Computed values

Q: What does r2SCAN give for Sc8GaC4 [I4/m]?
A: The minimum Sc–C interatomic distance is 2.27 Å and the minimum Sc–Ga interatomic distance is 3.21 Å.

Q: What does r2SCAN give for Rh2CuAl3 [Cmmm]?
A: The minimum Rh–Al interatomic distance is 2.56 Å and the minimum Cu–Al interatomic distance is 2.57 Å.

Q: What does r2SCAN give for IrNi2 [I4/mmm]?
A: The first-neighbor distance r(Ni–Ni) is 2.50 Å and the minimum Ni–Ir interatomic distance is 2.58 Å.

Task: estimate the r²SCAN+rVV10 result for CdCaSrAsP [Cmc2_1].
Answer: minimum Cd–As interatomic distance 2.66 Å, minimum Cd–P interatomic distance 2.68 Å, minimum Ca–As interatomic distance 2.93 Å and minimum Sr–As interatomic distance 3.11 Å

Task: estimate the r²SCAN+U result for UNaIBr4 [C2/m].
Answer: minimum U–Br interatomic distance 2.73 Å, minimum Na–Br interatomic distance 2.91 Å and minimum U–I interatomic distance 3.10 Å

Q: What does r2SCAN give for Ir2Pt [Immm]?
A: The first-neighbor distance r(Ir–Ir) is 2.71 Å and the minimum Ir–Pt interatomic distance is 2.71 Å.

Task: estimate the r²SCAN+U result for Ru2FeBa3O9 [P6_3mc].
Answer: minimum Ru–O interatomic distance 1.94 Å, minimum Fe–O interatomic distance 1.96 Å and minimum Ba–O interatomic distance 2.82 Å

Q: What does r2SCAN give for Rh4Mg12Ca3 [P6_3/mmc]?
A: The minimum Mg–Rh interatomic distance is 2.52 Å and the minimum Ca–Mg interatomic distance is 3.19 Å.

Q: What does r2SCAN give for Sr2CaPdPt8 [R-3m]?
A: The first-neighbor distance r(Pt–Pt) is 2.67 Å, the minimum Pd–Pt interatomic distance is 2.77 Å, the minimum Ca–Pt interatomic distance is 3.14 Å and the minimum Sr–Pt interatomic distance is 3.14 Å.

Q: What does r²SCAN+rVV10 give for CdMnIn4Se8 [P-4]?
A: The minimum Mn–Se interatomic distance is 2.55 Å, the minimum In–Se interatomic distance is 2.60 Å and the minimum Cd–Se interatomic distance is 2.64 Å.

Q: What does r2SCAN give for TaTlCs2O4 [Imm2]?
A: The minimum Ta–O interatomic distance is 1.84 Å, the minimum Tl–O interatomic distance is 2.39 Å and the minimum Cs–O interatomic distance is 2.92 Å.

Q: What does r²SCAN+U+rVV10 give for FeCsCl4 [Pnma]?
A: The minimum Fe–Cl interatomic distance is 2.20 Å and the minimum Cs–Cl interatomic distance is 3.50 Å.